Simulation summary

Crystal & Space group & Method & Remark & Result \\
\hline
monoclinic SrGa$_4$O$_7$ & C2/c & DFT-PBEsol & - & static dielectric constant 11.2 \\
ErSi on ZnSe(110) & - & r2SCAN with HSE06 band edges & this method failed a lab check: a barrier's change between two contacts on one III–V crystal; this method failed a lab check: a barrier's change between two nitrides or other such compounds on Si or Ge; 4f levels left out & electron barrier 0.07 eV; hole barrier 2.22 eV \\